Computed values

compound  symmetry  functional  result
O7 Rh2 Sc2  Fd-3m  r²SCAN  Sc 3d contribution to N(E_F) in states per eV per Sc atom 0.057; Rh 4d contribution to N(E_F) in states per eV per Rh atom 0.86; O 2p contribution to N(E_F) in states per eV per O atom 0.13
GdMgAu  P-62m  r²SCAN  Gd 5d contribution to N(E_F) in states per eV per Gd atom 1.13; Gd 4f contribution to N(E_F) in states per eV per Gd atom 0.061; Au 5d contribution to N(E_F) in states per eV per Au atom 0.060
Ba2 Ge1 Pd6 Sb1  C2/m  r²SCAN  Ba 5d contribution to N(E_F) in states per eV per Ba atom 0.23; Pd 4d contribution to N(E_F) in states per eV per Pd atom 0.27; Ge 4s contribution to N(E_F) in states per eV per Ge atom 0.018; Ge 4p contribution to N(E_F) in states per eV per Ge atom 0.74; Sb 5s contribution to N(E_F) in states per eV per Sb atom 0.040; Sb 5p contribution to N(E_F) in states per eV per Sb atom 0.62
Bi1 Ni2 Y5  I4/mcm  r²SCAN  Y 4d contribution to N(E_F) in states per eV per Y atom 0.96; Ni 3d contribution to N(E_F) in states per eV per Ni atom 0.33; Bi 6s contribution to N(E_F) in states per eV per Bi atom 0.026; Bi 6p contribution to N(E_F) in states per eV per Bi atom 0.14
Ba2PdAg2  C2/m  r²SCAN  Ba 5d contribution to N(E_F) in states per eV per Ba atom 0.63; Pd 4d contribution to N(E_F) in states per eV per Pd atom 0.14; Ag 4d contribution to N(E_F) in states per eV per Ag atom 0.028
AgMn2S4  P2/m  r²SCAN  Ag 4d contribution to N(E_F) in states per eV per Ag atom 0.058; Mn 3d contribution to N(E_F) in states per eV per Mn atom 0.34; S 3p contribution to N(E_F) in states per eV per S atom 0.29
Al2 Au3 Sr1  Pnma  r²SCAN  Sr 4d contribution to N(E_F) in states per eV per Sr atom 0.55; Au 5d contribution to N(E_F) in states per eV per Au atom 0.079; Al 3p contribution to N(E_F) in states per eV per Al atom 0.44
Au2 Gd1 Zn3  P6/mmm  r²SCAN  Gd 5d contribution to N(E_F) in states per eV per Gd atom 0.96; Gd 4f contribution to N(E_F) in states per eV per Gd atom 0.062; Au 5d contribution to N(E_F) in states per eV per Au atom 0.075; Zn 3d contribution to N(E_F) in states per eV per Zn atom 0.008
Y5Sn2Ge2  Cmce  r²SCAN  Y 4d contribution to N(E_F) in states per eV per Y atom 0.37; Sn 5s contribution to N(E_F) in states per eV per Sn atom 0.010; Sn 5p contribution to N(E_F) in states per eV per Sn atom 0.43; Ge 4s contribution to N(E_F) in states per eV per Ge atom 0.011; Ge 4p contribution to N(E_F) in states per eV per Ge atom 0.20
Ca2 In3 Ni1  Pmm2  r²SCAN  Ca 3d contribution to N(E_F) in states per eV per Ca atom 0.32; Ni 3d contribution to N(E_F) in states per eV per Ni atom 0.79; In 5s contribution to N(E_F) in states per eV per In atom 0.034; In 5p contribution to N(E_F) in states per eV per In atom 0.45
CaNi5Ge3  P4/mbm  r²SCAN  Ca 3d contribution to N(E_F) in states per eV per Ca atom 0.20; Ni 3d contribution to N(E_F) in states per eV per Ni atom 0.50; Ge 4s contribution to N(E_F) in states per eV per Ge atom 0.018; Ge 4p contribution to N(E_F) in states per eV per Ge atom 0.24
Ga3 La4  R-3m  r²SCAN  La 5d contribution to N(E_F) in states per eV per La atom 1.13; La 4f contribution to N(E_F) in states per eV per La atom 0.13; Ga 4s contribution to N(E_F) in states per eV per Ga atom 0.027; Ga 4p contribution to N(E_F) in states per eV per Ga atom 0.78